DFT results

With DD-RSH-CAM with spin-orbit coupling, we obtain for Ba2TeBr2 [Pnma] a computed lowest direct band-to-band transition energy minus band gap in DD-RSH-CAM of 0.00 eV.
With DD-RSH-CAM with spin-orbit coupling, we obtain for GeSiB5 [Cm] a computed lowest direct band-to-band transition energy minus band gap in DD-RSH-CAM of 0.59 eV.
With DD-RSH-CAM with spin-orbit coupling, we obtain for B2AsP [I-42d] a computed lowest direct band-to-band transition energy minus band gap in DD-RSH-CAM of 0.19 eV.
Calculations on LaMg2TaN4 [I-42m] with DD-RSH-CAM with spin-orbit coupling yield a computed lowest direct band-to-band transition energy minus band gap in DD-RSH-CAM of 0.40 eV.